Calculated properties

Crystal; Space group; Functional; Result
C6H14Cl2N2O2Pt; Pc; r2SCAN + spin-orbit coupling; "spin splitting of the valence band 10 meV; conduction-band spin splitting Δc 14 meV; SOC-induced spin-splitting parameter α (conduction band) 0.13 eV Å"
monoclinic Sr2HgO2I2; C2/m, No. 12; r2SCAN + spin-orbit coupling; "spin splitting of the valence band 0.00 meV; spin-splitting parameter α of the valence band 0.00 eV Å; conduction-band spin splitting Δc 0.00 meV; SOC-induced spin-splitting parameter α (conduction band) 0.00 eV Å"
orthorhombic K2AuBi; Cmcm, No. 63; r2SCAN + spin-orbit coupling; "spin splitting of the valence band 0.00 meV; spin-splitting parameter α of the valence band 0.00 eV Å; conduction-band spin splitting Δc 0.00 meV; SOC-induced spin-splitting parameter α (conduction band) 0.00 eV Å"
tetragonal GaVO4; I-4, No. 82; r2SCAN + spin-orbit coupling; "spin splitting of the valence band 0.00 meV; conduction-band spin splitting Δc 0.00 meV"
Na3BaSr2Bi3; Amm2; r2SCAN + spin-orbit coupling; "spin splitting of the valence band 0.00 meV; spin-splitting parameter α of the valence band 0.33 eV Å; conduction-band spin splitting Δc 0.00 meV; SOC-induced spin-splitting parameter α (conduction band) 0.13 eV Å"
triclinic RbAg(SO4)2; P-1, No. 2; r2SCAN + spin-orbit coupling; "spin splitting of the valence band 0.00 meV; spin-splitting parameter α of the valence band 0.00 eV Å; conduction-band spin splitting Δc 0.00 meV; SOC-induced spin-splitting parameter α (conduction band) 0.00 eV Å"
monoclinic AgBeF3; C2/c, No. 15; r2SCAN + spin-orbit coupling; "spin splitting of the valence band 0.00 meV; spin-splitting parameter α of the valence band 0.00 eV Å; conduction-band spin splitting Δc 0.00 meV; SOC-induced spin-splitting parameter α (conduction band) 0.00 eV Å"
monoclinic YScSi2O7; C2, No. 5; r2SCAN + spin-orbit coupling; "spin splitting of the valence band 0.00 meV; conduction-band spin splitting Δc 0.00 meV"
monoclinic Rb2Sc2HfTe6; C2/m, No. 12; r2SCAN + spin-orbit coupling; "spin splitting of the valence band 0.00 meV; spin-splitting parameter α of the valence band 0.00 eV Å; conduction-band spin splitting Δc 0.00 meV; SOC-induced spin-splitting parameter α (conduction band) 0.00 eV Å"